- Pt2Cu5Ni (space group I4/mmm), +2% (100) biaxial strain: HSEsol theoretical band gap E_g 0.00 eV
- PdPt (space group I41/amd): HSE06 theoretical band gap E_g 0.00 eV
- CuHgSe2 (space group I-42d): HSE06+D3 theoretical band gap E_g 0.00 eV
- AgCuHgSiS4 (space group I-4), (100) facet, 8.3 Å slab: HSE06 theoretical band gap E_g 0.58 eV
- ZrTiCo2 (space group Fm-3m), -2.4% biaxial strain in the (111) plane, other dimensions held: WC theoretical band gap E_g 0.00 eV
- NiFeTe2 (space group P-4m2): HSE06 theoretical band gap E_g 0.67 eV
- In2AlGaS4 (space group C2): sX-LDA theoretical band gap E_g 1.24 eV
- CsLaTe2 (space group C2/m): N12-SX theoretical band gap E_g 2.26 eV
- NaNb3O8 (space group Ia-3): HSE06 theoretical band gap E_g 3.90 eV
- Zn3V2TeO10 (space group P2_1/c): HSE06 theoretical band gap E_g 4.27 eV; vs experiment: Zn3V2TeO10 (monoclinic): band gap = 2.96 eV
- BaMnSb2O8 (space group C2/m), uud state: PBEsol theoretical band gap E_g 0.94 eV
- Zr4InB2Se (space group P-6m2), in the unit cell of Zr4InC2Se: r2SCAN+rVV10 theoretical band gap E_g 0.00 eV
- Ga2SbPAs2 (space group P3m1): HSE06 theoretical band gap E_g 0.00 eV
- K2SrU2O7 (space group I4/mmm): HSE06 theoretical band gap E_g 3.77 eV
- LaAgSb (space group P-6m2): HSE06 theoretical band gap E_g 0.00 eV
- CsRb3Ge2Cl6Br2 (space group Amm2): HSE06 theoretical band gap E_g 2.33 eV
- Cd2Ge2AsP3 (space group C2): G0W0 with spin-orbit coupling theoretical band gap E_g 1.32 eV
- Na2CaSbH (space group P4/mmm): rev-vdW-DF2 theoretical band gap E_g 0.50 eV
- CoPt2 (space group Immm), ↑↑ spin arrangement: vdW-DF2 theoretical band gap E_g 0.00 eV
- EuZnGeS4 (space group Fddd): HSE06 theoretical band gap E_g 0.74 eV; vs experiment: EuZnGeS4 (orthorhombic, Fdd2): band gap = 2.26 eV (single crystal)
- TiO2 (space group C2/m), on the lattice of HfO2: GLLB-SC theoretical band gap E_g 4.00 eV; vs experiment: unstrained TiO2 (phase not stated): band gap = 3.1 eV (298 K)
- ScRhAu2 (space group P4/mmm), uniaxial strain ε = +1.5% along [110]: HSE06 theoretical band gap E_g 0.00 eV
- SrSb4O6Br2 (space group I4/mmm): LDA theoretical band gap E_g 0.00 eV
- CsK4Br5 (space group Immm): HSE06 theoretical band gap E_g 5.56 eV